First-principles data

NbV$_{2}$Ga (Fm$\bar{3}$m, #225) by r2SCAN → unit-cell volume (Z = 4) 243.5 Å³
ordered Hg$_{0.375}$Zn$_{0.625}$S$_{0.875}$Se$_{0.125}$ (P3m1, #156) by PBEsol → cell volume 349.5 Å³, number of atoms in the cell 16